ZrNi₂ (space group #227); r²SCAN; unit-cell volume 330.5 Å³; number of formula units Z 8
AgAu3Hg2O8 (space group P-1); PBEsol; unit-cell volume (Z = 1) 182.3 Å³
Rh7Cd (space group Fm-3m); PBEsol; volume of the unit cell 449.4 Å³; number of atoms in the cell 32; volume per atom 14.04 Å³
Ta₄CN (space group #12); AM05; cell volume 160.3 Å³; number of atoms in the cell 12
CsCl-type ScPd; r²SCAN; unit cell volume 35.74 Å³; number of formula units Z 1
Mo8Rh4AlNi3 (space group I4/mmm); PBEsol; cell volume V 441.5 Å³; number of atoms in the cell 32
NiInBi (space group #186); AM05; conventional cell volume (6 atoms) 130.6 Å³; volume per atom 21.76 Å³
AmI₄ (space group #2); r2SCAN+rVV10; conventional cell volume 413.1 Å³; number of formula units Z 2
silver gallium diselenide (space group #115); TPSS; cell volume V 101.8 Å³; number of atoms in the cell 4; volume per atom 25.46 Å³
YTaGa (space group #129); PBEsol; unit cell volume (Z = 2) 126.7 Å³
silver(I) nitrite (space group #44); PET-OMAD-S+D3(BJ) (machine-learned potential); volume of the conventional unit cell 100.2 Å³; number of formula units Z 2; volume per atom 12.52 Å³
chromium aluminium carbide (space group #160); r²SCAN; cell volume (hexagonal axes, Z = 3) 135.0 Å³